{"compound": "Pt5Si2(111)", "space_group": "C2/c, monoclinic", "method": "DFT (r2SCAN)", "adsorption energy of the undissociated H2O molecule with the r²SCAN meta-GGA [eV]": -0.56}